DFT results

compound & space group & case & functional & remark & result \\
\hline
MnScAlS4 & Imma & at 300 K & DFT (r2SCAN) & - & lattice thermal conductivity 6.3 W/(m K); κ$_{L}$ (isotopically pure) 6.4 W/(m K); lattice thermal conductivity at a grain size of 100 nm 3.2 W/(m K); phonon thermal diffusivity D$_{ph}$ 3.4 mm²/s; C$_{V}$ 1.85 MJ/(m³ K); heat-capacity-weighted anharmonic linewidth (% of frequency) 2.1 \\
hexagonal MoW$_{3}$Te$_{2}$Se$_{6}$ & P$\bar{6}$m2 & - & r2SCAN+rVV10 & without LO-TO splitting & highest optical phonon frequency at Γ 305 cm⁻¹ \\
CuMgO2 (copper magnesium oxide) & I41/amd & absolute temperature 600 K & DFT (r2SCAN) & - & lattice thermal conductivity 8.2 W/(m K); κ$_{L}$ (isotopically pure) 8.3 W/(m K); lattice thermal conductivity at a grain size of 100 nm 6.1 W/(m K); phonon thermal diffusivity D$_{ph}$ 2.1 mm²/s; C$_{V}$ 3.99 MJ/(m³ K); heat-capacity-weighted anharmonic linewidth (% of frequency) 3.1 \\
monoclinic Zn$_{2}$SrGe$_{2}$ & C2/m & - & DFT (r2SCAN) & - & worst-axis resistivity scaling figure of merit ρ$_{0}$ × λ 98.5 ×10⁻¹⁶ Ω m² \\
tetragonal Sn$_{2}$Ni$_{9}$V & P4/mmm & - & DFT (r2SCAN) & - & calculated E$_{gap}$ 0.00 eV \\
CdS(110) (F$\bar{4}$3m)/Bi$_{2}$Al$_{4}$O$_{9}$(100) (Pbam) & - & - & r2SCAN+rVV10 & - & work of interfacial separation 0.709 J/m^2; shortest film–substrate distance 2.08 Å; dipole potential step across the interface 1.77 eV \\
tetragonal MgSr$_{2}$BaO & P4/mmm & - & r2SCAN+rVV10 & - & Sr–O nearest-neighbor distance 2.59 Å; Ba–O nearest-neighbor distance 2.89 Å; Ba–Mg nearest-neighbor distance 3.67 Å \\
Sc5Al2Bi & I4/mcm & - & DFT (r2SCAN) & - & DOS at E$_{F}$ with SOC 0.65 per eV per atom \\